DFT-r2SCAN run on Sc3Rh4Sn (space group R-3m) finished: cell volume (hexagonal axes) = 395.5 Å³, number of atoms in the cell = 24, volume per atom = 16.48 Å³
rVV10 run on TiSi2C3 (space group P3m1) finished: cell volume = 65.43 Å³, number of atoms in the cell = 6
DFT-r2SCAN run on orthorhombic Sc3AlN4 (space group Cmmm, #65) finished: cell volume = 171.5 Å³, number of formula units Z = 2, volume per atom = 10.72 Å³
DFT-HSE06 run on Ni2HfO5 (space group Pbam) finished: cell volume = 311.7 Å³, number of formula units Z = 4
DFT-PBEsol run on CsKMg2F6 (space group Fm-3m) finished: cell volume = 547.6 Å³, number of atoms in the cell = 40
GFN1-xTB (tight binding) run on orthorhombic ordered W0.5Mo0.5Se2 (space group Cmm2, #35) (remark: doubtful: it relaxed to a cell whose proportions differ from the given one's by over 8%) finished: cell volume = 233.7 Å³, number of atoms in the cell = 12
DFT-r2SCAN run on CaTi2Ga4 (space group I4/mmm) finished: cell volume (14 atoms) = 248.3 Å³
DFT-HSE06 run on monoclinic SrS6 (space group C2/c, #15) finished: cell volume (Z = 4) = 811.1 Å³
r2SCAN+rVV10 run on monoclinic Ag2GeTe3 (space group Cc, #9) finished: cell volume = 732.0 Å³, number of atoms in the cell = 24, volume per atom = 30.50 Å³
DFT-r2SCAN run on tetragonal Ba4CaO5 (space group I4/m, #87) finished: cell volume = 395.1 Å³, number of formula units Z = 2, volume per atom = 19.76 Å³
DFT-PBEsol run on cubic TaMnFeSn (space group F-43m, #216) finished: cell volume (Z = 4) = 223.2 Å³
r2SCAN+rVV10 run on KBeAs (space group P63/mmc) finished: cell volume = 134.0 Å³, number of atoms in the cell = 6
SOGGA run on SrNa2SiTe4 (space group I222) finished: cell volume (Z = 2) = 519.1 Å³, volume per atom = 32.44 Å³
r2SCAN+rVV10 run on tetragonal Zr2GaBi3 (space group P-4m2, #115) finished: cell volume (6 atoms) = 145.0 Å³, volume per atom = 24.16 Å³
HSEsol run on monoclinic HfTaPt10 (space group C2/m, #12) finished: cell volume (Z = 2) = 366.1 Å³
DFT-PBEsol run on CaMg5SnGeO2 (space group Amm2) finished: cell volume = 331.2 Å³, number of formula units Z = 2, volume per atom = 16.56 Å³